Computed values

| compound | symmetry | functional | remark | result |
|---|---|---|---|---|
| hexagonal Y₂CuGa₂Ge | P6̄m2 | DFT-r2SCAN | - | volume of the conventional unit cell (Z = 1) 121.0 Å³ |
| HfZr4CN4 | Imm2 | DFT-PBEsol | - | volume of the conventional unit cell (20 atoms) 238.2 Å³ |
| Cs2Cd3Te4 | Ibam | DFT-PBE | - | volume of the conventional unit cell (36 atoms) 1464 Å³; volume per atom 40.67 Å³ |
| trigonal K₃NiV₂O₈ | P3̄m1 | PBE+U | - | volume of the conventional unit cell 218.1 Å³; number of formula units Z 1 |
| cubic NbGe | P2₁3 | DFT-PBEsol | - | volume of the conventional unit cell 132.6 Å³; number of formula units Z 4 |
| monoclinic CsAg₃S₂ | C2/m | r2SCAN+rVV10 | - | volume of the conventional unit cell 568.8 Å³; number of atoms in the cell 24 |
| tetragonal CuAg₂Pd | I4/mmm | DFT (LDA) | - | volume of the conventional unit cell (Z = 2) 114.7 Å³ |
| cubic Ce₃FeSn | Pm3̄m | DFT-PBEsol | - | volume of the conventional unit cell (Z = 1) 124.1 Å³ |
| rock-salt HfC | Fm-3m | DFT-PBEsol | - | volume of the conventional unit cell 98.50 Å³; number of atoms in the cell 8 |
| tetragonal W₂SO₅ | P4mm | DFT-PBEsol | doubtful: it relaxed to a cell whose proportions differ from the given one's by over 8% | volume of the conventional unit cell (8 atoms) 142.3 Å³; volume per atom 17.79 Å³ |
| tetragonal V₃In | P4/mmm | DFT-r2SCAN | - | volume of the conventional unit cell 60.60 Å³; number of formula units Z 1 |
| tetragonal Pd₄Au₄Ge | I4/mmm | rev-vdW-DF2 | - | volume of the conventional unit cell (Z = 2) 292.7 Å³; volume per atom 16.26 Å³ |
| cubic LiLaNiSi | F4̄3m | DFT-r2SCAN | - | volume of the conventional unit cell (16 atoms) 273.0 Å³ |
| tetragonal CaZn₂Ga₂ | I4/mmm | DFT-r2SCAN | - | volume of the conventional unit cell 188.1 Å³; number of formula units Z 2 |
| Co2V2O7 | C2/m | DFT-HSE06 | - | volume of the conventional unit cell 265.3 Å³; number of formula units Z 2 |
| trigonal Li₂InO₂F | P3̄m1 | DFT (LDA) | - | volume of the conventional unit cell 58.50 Å³; number of atoms in the cell 6 |